When CuMgO2 (space group I41/amd) is calculated with DFT (r2SCAN), the Cv(50 K) is 7.6 J/(mol K), the Cv(100 K) is 28.8 J/(mol K), the Cv(200 K) is 62.0 J/(mol K), the Cv(298 K) is 78.4 J/(mol K), the Cv(600 K) is 93.6 J/(mol K) and the Cv(1000 K) is 97.6 J/(mol K). We ran DFT (r2SCAN) on Nb2C (diniobium carbide) (space group P-3m1) and found that its Cv(50 K) is 7.2 J/(mol K), its Cv(100 K) is 26.7 J/(mol K), its Cv(200 K) is 48.3 J/(mol K), its Cv(298 K) is 58.8 J/(mol K), its Cv(600 K) is 69.9 J/(mol K) and its Cv(1000 K) is 72.9 J/(mol K). Experiment gives NbC0.5 (alloy, β-Nb2C) a heat capacity of 7.59 cal/(mol K) (298.15 K).